Simulation summary

RbSrBi (P4/nmm), temperature: 300 / Boltzmann equation in PET-MAD, on a structure that the potential relaxed and DFT didn't / share of the lattice thermal conductivity that is tunnelling between modes at 300 K by the Boltzmann equation in a learned potential 7 % / share of the heat-carrying phonons' scattering that is by four-phonon collisions at 300 K by the Boltzmann equation in a learned potential 14 % / free path beyond which half of the heat is carried at 300 K by the Boltzmann equation in a learned potential 5.2 nm